Simulation summary

r2SCAN+rVV10 predicts that BaF₁₂Ir₂ in P1̄ has a second-order elastic constant C44 of 16.4 GPa, a second-order elastic constant C55 of 17.4 GPa, a second-order elastic constant C66 of 20.2 GPa, a second-order elastic constant C14 of -2.9 GPa, a second-order elastic constant C15 of 2.3 GPa and a second-order elastic constant C16 of -3.2 GPa. r2SCAN+U predicts that K₂CuCr₂O₈·2H₂O in P1̄ has a largest local spin moment inside an integration sphere of 0.75 Bohr magnetons.